According to PBE+D3(BJ), ZnSn2CuO4 (P4mm, #99) has a unit cell volume of 115.7 Å³ and a number of formula units Z of 1.

At the DFT (PBE) level, Al5Ni2Sc (Immm, #71) shows a unit cell volume (Z = 2) of 253.3 Å³ and a volume per atom of 15.83 Å³.

According to DFT (PBEsol), Mg3Cu2Zn (Cmmm) has a unit cell volume (12 atoms) of 188.5 Å³ and a volume per atom of 15.71 Å³.

At the DFT (PBEsol) level, Hf2ZnN (R-3m) shows a unit cell volume (hexagonal axes, Z = 3) of 180.8 Å³.

According to r2SCAN+rVV10, ZnMg3Te4 (P-43m, #215) has a unit cell volume of 256.3 Å³, a number of formula units Z of 1 and a volume per atom of 32.04 Å³.

At the N12 level, CuAg2Ta (P4/mmm, #123) shows a cell volume of 63.02 Å³ and a number of atoms in the cell of 4.

At the r2SCAN meta-GGA level, Pb3TlCa4 (I4/mmm, #139) shows a unit cell volume (Z = 2) of 467.0 Å³.

According to r2SCAN meta-GGA, ZnLiAgGeTe4 (I-4, #82) has a unit-cell volume (16 atoms) of 479.4 Å³.

According to HSE06 hybrid DFT, Al5Sb3Te3 (Cm) has a unit cell volume of 678.5 Å³ and a number of formula units Z of 2.

At the DFT (PBE) level, VInO2S2 (Cmmm, #65) shows a unit cell volume (12 atoms) of 187.6 Å³.

According to rigid-ion Morse (force field), alpha-PbO2-type germanium dioxide (Pbcn, #60) has a volume of the unit cell of 112.2 Å³ and a number of formula units Z of 4.

At the DFT (PBE) level, VScSi2 (Pmn21, #31) shows a unit cell volume (Z = 2) of 123.8 Å³ and a volume per atom of 15.48 Å³.

According to DFT (PBE), ordered Sn0.5Ge0.5S (R-3m, #166) has a volume of the unit cell (hexagonal axes) of 268.7 Å³ and a number of atoms in the cell of 12.

At the r2SCAN meta-GGA level, GaNiNb4 (P4/mcc, #124) shows a cell volume V of 196.2 Å³ and a number of atoms in the cell of 12.

According to SevenNet-0 (machine-learned potential), Cd2STe (P3m1, #156) has a unit cell volume of 124.5 Å³ and a number of formula units Z of 1.

According to PET-MAD-S 1.6 (machine-learned potential), CdSnSTe (P4/mmm) has a unit cell volume of 106.3 Å³ and a number of formula units Z of 1.

At the GFN1-xTB (tight binding) level, wurtzite SiGe shows a unit-cell volume of 92.63 Å³ and a number of formula units Z of 2.

According to DFT (PBE), rock-salt zirconium nitride has a cell volume (8 atoms) of 96.95 Å³.

At the r2SCAN meta-GGA level, CuNbBr3Cl3 (R3) shows a cell volume V (hexagonal axes) of 689.3 Å³, a number of atoms in the cell of 24 and a volume per atom of 28.72 Å³.

According to r2SCAN+D3(BJ), AgSrP (P63/mmc, #194) has a conventional cell volume of 137.2 Å³, a number of formula units Z of 2 and a volume per atom of 22.87 Å³.

At the r2SCAN+U level, CsCr3O8 (Pnma) shows a cell volume V (Z = 4) of 742.1 Å³.

At the HISS+SOC level, Au2BaO4 (I41/a, #88) shows a unit cell volume (Z = 4) of 422.1 Å³.

According to Stillinger-Weber (force field), ZnHgCd2TeSe2S (Pm, #6) has a unit-cell volume of 216.5 Å³ and a number of formula units Z of 1.

According to DFT (PBEsol), Mo3Ti (R-3m, #166) has a unit cell volume (hexagonal axes, Z = 3) of 183.3 Å³.